With r2SCAN meta-GGA, we obtain for Sc4Ir2Ga (space group R-3m, no. 166) an E_hull of 21 meV per atom, an E_coh of 5.62 eV per atom, a density of states at the Fermi energy of 0.50 per eV per atom, an unrenormalized Sommerfeld coefficient γ_0 of 8.19 mJ/(mol K²), a density of 7.88 g/cm³ and a formation energy E_f calculated with spin–orbit coupling (SOC) of -0.867 eV per atom. With a learned potential, quasi-harmonic to first order, at constant pressure, without any electrons' part, on a structure that the potential relaxed and DFT didn't, we obtain for ScZr5N6 (space group C2/m, no. 12) a MLIP-predicted specific heat at constant pressure at 300 K of 233 J/(mol K). With r2SCAN meta-GGA, we obtain for Ru2HfSn (space group P4/mmm) an E_hull of 67 meV per atom, an E_coh of 6.17 eV per atom, a density of states at the Fermi energy of 0.05 per eV per atom, an unrenormalized Sommerfeld coefficient γ_0 of 0.48 mJ/(mol K²), a density of 12.62 g/cm³ and a formation energy E_f calculated with spin–orbit coupling (SOC) of -0.618 eV per atom. Calculations on IrRhZn4Si2 (space group P-6m2, no. 187) with PBEsol+DMFT yield an electronic specific heat coefficient of 3.400 mJ/(mol K²). Calculations on La3NiSi3 (space group Imm2) with r2SCAN meta-GGA yield an E_hull of 27 meV per atom, an E_coh of 5.12 eV per atom, a density of states at the Fermi energy of 0.63 per eV per atom, an unrenormalized Sommerfeld coefficient γ_0 of 10.36 mJ/(mol K²) and a density of 5.63 g/cm³. With PBEsol+DMFT, we obtain for rutile VO2 (space group P42/mnm) (+0.75% shear strain between [110] and [001]) an electronic specific heat coefficient of 21.126 mJ/(mol K²). With r2SCAN meta-GGA, we obtain for Ca2Ni3P4 (space group P-4m2, no. 115) an E_hull of 22 meV per atom, an E_coh of 4.43 eV per atom, a density of states at the Fermi energy of 0.45 per eV per atom, an unrenormalized Sommerfeld coefficient γ_0 of 9.45 mJ/(mol K²) and a density of 4.58 g/cm³. With r2SCAN meta-GGA, we obtain for Ca4Au5Sn3 (space group Cm, no. 8) an E_hull of 9 meV per atom, an E_coh of 3.72 eV per atom, a density of states at the Fermi energy of 0.36 per eV per atom, an unrenormalized Sommerfeld coefficient γ_0 of 10.1 mJ/(mol K²), a density of 8.76 g/cm³ and a formation energy E_f calculated with spin–orbit coupling (SOC) of -0.793 eV per atom. With r2SCAN meta-GGA, we obtain for Ba2Rh3IrSn4 (space group P-4m2, no. 115) an E_hull of 23 meV per atom, an E_coh of 4.65 eV per atom, a density of states at the Fermi energy of 0.60 per eV per atom, an unrenormalized Sommerfeld coefficient γ_0 of 14.1 mJ/(mol K²), a density of 8.91 g/cm³ and a formation energy E_f calculated with spin–orbit coupling (SOC) of -0.593 eV per atom. With r2SCAN meta-GGA, we obtain for Sc2PdAl3 (space group P63/mmc) an E_hull of 0.0 meV per atom, an E_coh of 4.56 eV per atom, a density of states at the Fermi energy of 0.61 per eV per atom, an unrenormalized Sommerfeld coefficient γ_0 of 8.64 mJ/(mol K²) and a density of 4.40 g/cm³. Calculations on Au5Zn2 (space group C2/c, no. 15) with r2SCAN meta-GGA yield an E_hull of 17 meV per atom, an E_coh of 3.01 eV per atom, a density of states at the Fermi energy of 0.23 per eV per atom, an unrenormalized Sommerfeld coefficient γ_0 of 3.85 mJ/(mol K²), a density of 15.93 g/cm³ and a formation energy E_f calculated with spin–orbit coupling (SOC) of -0.150 eV per atom. With PBEsol+DMFT, we obtain for V5S4Se6 (space group P3m1, no. 156) (-3.6% uniaxial strain along [1-100]) an electronic specific heat coefficient of 42.63 mJ/(mol K²). Calculations on CoNiAg (space group P3m1, no. 156) (on the lattice of CoNiCu) with PBEsol+DMFT yield an electronic specific heat coefficient of 40.71 mJ/(mol K²). With r2SCAN meta-GGA, we obtain for Ba2Pd4GeAs3 (space group P-4m2, no. 115) an E_hull of 53 meV per atom, an E_coh of 4.09 eV per atom, a density of states at the Fermi energy of 0.56 per eV per atom, an unrenormalized Sommerfeld coefficient γ_0 of 13.2 mJ/(mol K²) and a density of 7.86 g/cm³. With r2SCAN meta-GGA, we obtain for Sr6Pt2Ag (space group P-31m) an E_hull of 38 meV per atom, an E_coh of 3.30 eV per atom, a density of states at the Fermi energy of 0.54 per eV per atom, an unrenormalized Sommerfeld coefficient γ_0 of 11.52 mJ/(mol K²), a density of 4.74 g/cm³ and a formation energy E_f calculated with spin–orbit coupling (SOC) of -0.489 eV per atom. With r2SCAN meta-GGA, we obtain for Cu11Al9 (space group P2/m) an E_hull of 5 meV per atom, an E_coh of 3.99 eV per atom, a density of states at the Fermi energy of 0.21 per eV per atom, an unrenormalized Sommerfeld coefficient γ_0 of 10.0 mJ/(mol K²) and a density of 5.78 g/cm³.